{"compound": "amorphous (Hf0.6Zr0.4)O2", "method": "r2SCAN+rVV10", "remark": "a learned potential made the glass", "mean Born charge (Hf) [e]": 5.07, "mean Born charge (O) [e]": -2.55, "mean Born charge (Zr) [e]": 5.14}
{"compound": "WB2 on InAlP2(110)", "method": "r2SCAN", "interface energy [J/m²]": 1.69}
{"compound": "Cs2SiH5F", "space_group": "I4mm", "method": "r2SCAN", "formation energy [eV/atom]": -0.81}
{"compound": "zircon-type TbAsO4", "system": "hole carriers", "method": "r2SCAN with spin–orbit coupling", "Seebeck coefficient at 300 K (doping 1e+18 per cm³) [μV/K]": 756, "Seebeck coefficient at 300 K (doping 1e+19 per cm³) [μV/K]": 558, "Seebeck coefficient at 300 K (doping 1e+20 per cm³) [μV/K]": 363, "Seebeck coefficient at 300 K (doping 1e+21 per cm³) [μV/K]": 182}
{"compound": "TaVWMo3", "space_group": "P21/m", "method": "r2SCAN", "mean Bader charge (Ta) [e]": 0.27, "mean Bader charge (V) [e]": 0.64, "mean Bader charge (W) [e]": -0.30, "mean Bader charge (Mo) [e]": -0.20}
{"compound": "VSe2Br2", "space_group": "P-1", "method": "r2SCAN+rVV10", "electron mass within layers [m_e]": 5.2, "electron density of states mass [m_e]": 8.2, "effective density of conduction states at 300 K [per cm³]": 5.9e+20, "distance to the next conduction band of its spin [eV]": 0.04, "hole mass [m_e]": 1.8, "hole mass within layers [m_e]": 1.6}
{"compound": "CrZrS2Br2", "space_group": "Pmm2", "method": "r2SCAN+rVV10", "formation energy [eV/atom]": -1.39}
{"compound": "Ca4N2ClI", "space_group": "R-3m", "method": "PBEsol", "elastic constant C13 [GPa]": 27.15, "elastic constant C33 [GPa]": 104.2, "elastic constant C44 [GPa]": 31.95, "Poisson's ratio (Hill average)": 0.232, "longitudinal speed of sound in a polycrystal [km/s]": 5.580, "transverse speed of sound in a polycrystal [km/s]": 3.296}